Calculated properties

Q: What does r2SCAN give for AgAu<sub>2</sub>Sn<sub>8</sub> (C2/m, no. 12)?
A: The formation energy is 0.08 eV per atom.

Q: What does r2SCAN give for a random substitutional alloy of CuAgO (Pn-3m, no. 224) (remark: The cell didn't keep the structure that is given, since it was strained by 7%, so its values are those of a distorted form)?
A: The formation energy is -0.33 eV per atom.

Task: estimate the PBEsol result for Pb<sub>2</sub>Hg<sub>4</sub>Se<sub>3</sub>S<sub>3</sub> (P1, no. 1) (remark: doubtful: it relaxed to a cell whose proportions differ from the given one's by over 8%).
Answer: formation energy -0.23 eV per atom

Q: What does r²SCAN+U give for ZnCrSF<sub>5</sub> (P1, no. 1)?
A: The formation energy is -2.32 eV per atom.